Simulation summary

When CuAlTe2 in Fdd2, No. 43 is calculated with MACE-MPA-0 (machine-learned potential), the cell volume V is 905.3 Å³, the number of formula units Z is 8 and the volume per atom is 28.29 Å³.
We ran r²SCAN on LaRh6Bi4 in P-6m2, No. 187 and found that its unit cell volume (Z = 1) is 219.4 Å³.
When W2MoReTe8 in Pmm2, No. 25 is calculated with r²SCAN+rVV10, the volume of the conventional unit cell is 310.0 Å³ and the number of formula units Z is 1.
When ordered CdS0.2Se0.4Te0.4 in R3m, No. 160 is calculated with optB88-vdW, the unit cell volume (hexagonal axes) is 949.4 Å³ and the number of atoms in the cell is 30.
When Li5Mg2N3 in R3m is calculated with r²SCAN, the volume of the conventional unit cell (hexagonal axes) is 310.2 Å³ and the number of formula units Z is 3.
We ran PBEsol on SnO2 in Fd-3m, No. 227 and found that its unit cell volume is 686.7 Å³ and its number of atoms in the cell is 24.
When ordered HgS0.5Te0.5 in P3m1, No. 156 is calculated with MACE-MPA-0 (machine-learned potential), the unit cell volume (4 atoms) is 128.7 Å³ and the volume per atom is 32.18 Å³.
We ran PBE on Ga2Cu in P-3m1 and found that its conventional cell volume is 46.99 Å³ and its number of formula units Z is 1.
When NaZnBi in P4/nmm, No. 129 is calculated with LDA, the volume of the conventional unit cell is 143.1 Å³ and the number of atoms in the cell is 6.
When Ca2ZrO4 in Pbam, No. 55 is calculated with r²SCAN, the cell volume V (Z = 2) is 185.2 Å³.
When Mn17Fe13O40 in P-1 is calculated with r²SCAN+U, the conventional cell volume is 779.1 Å³, the number of formula units Z is 1 and the volume per atom is 11.13 Å³.
We ran RPBE on Heusler Ni2MnSn in Fm-3m, No. 225 and found that its unit cell volume is 229.4 Å³ and its number of formula units Z is 4.
We ran r²SCAN on CoMo3S8 in P3m1, No. 156 and found that its cell volume V (Z = 1) is 221.0 Å³.
We ran MACE-MPA-0 (machine-learned potential) on cubic CaRuO3 in Pm-3m, No. 221 and found that its volume of the conventional unit cell is 60.94 Å³ and its number of formula units Z is 1.
When Ga3Al2N4Sb in Cm, No. 8 is calculated with PET-OMat-S (machine-learned potential), the unit cell volume (Z = 2) is 274.5 Å³ and the volume per atom is 13.73 Å³.
When LaBiS2I2 in Pmm2, No. 25 is calculated with r²SCAN+D4, the conventional cell volume (Z = 1) is 228.0 Å³.
When LaPt2In2B in P4/mmm, No. 123 is calculated with PET-OMat-S (machine-learned potential), the cell volume V (6 atoms) is 120.4 Å³.
We ran r²SCAN on K3H2Br in P-3m1, No. 164 and found that its conventional cell volume (6 atoms) is 164.3 Å³.
When bcc Li is calculated with MACE-MPA-0 (machine-learned potential), the volume of the unit cell (2 atoms) is 40.34 Å³.
We ran OFR2 on Zr5W in C2/m, No. 12 and found that its conventional cell volume is 256.4 Å³ and its number of atoms in the cell is 12.
We ran rigid-ion Morse (force field) on cubic perovskite SrSnO3 and found that its unit-cell volume is 67.31 Å³ and its number of atoms in the cell is 5.
When SrZn2O3 in Immm, No. 71 is calculated with r²SCAN, the cell volume V is 148.0 Å³, the number of atoms in the cell is 12 and the volume per atom is 12.33 Å³.
When ordered YIn0.2Al0.8 in P4/mmm, No. 123 is calculated with PBEsol, the volume of the conventional unit cell is 231.8 Å³ and the number of atoms in the cell is 10.
We ran rVV10 on La2SeO5 in Aem2, No. 39 and found that its unit cell volume (Z = 8) is 1087 Å³ and its volume per atom is 16.99 Å³.
When YAg4Zn in C2/m, No. 12 is calculated with r²SCAN, the unit cell volume (24 atoms) is 457.7 Å³.
When LiCuPbN2 in P-4m2, No. 115 is calculated with PBEsol, the unit-cell volume (5 atoms) is 64.00 Å³.
When MnGa6 in P21/m, No. 11 is calculated with r²SCAN, the conventional cell volume (Z = 2) is 245.3 Å³ and the volume per atom is 17.52 Å³.
We ran PBE on Mg3ZnO4 in R-3m, No. 166 and found that its unit cell volume (hexagonal axes) is 234.2 Å³ and its number of formula units Z is 3.
When PdAuIn2 in Fm-3m is calculated with r²SCAN, the cell volume V (Z = 4) is 298.4 Å³ and the volume per atom is 18.65 Å³.
When GdDy3Ni4 in Pm, No. 6 is calculated with r²SCAN, the unit cell volume is 157.9 Å³ and the number of formula units Z is 1.
When rock-salt SnSb in Fm-3m, No. 225 is calculated with r²SCAN+rVV10, the unit cell volume (8 atoms) is 228.5 Å³.
When stibnite-type BiSbSe3 is calculated with r²SCAN+rVV10, the unit-cell volume (Z = 4) is 565.6 Å³.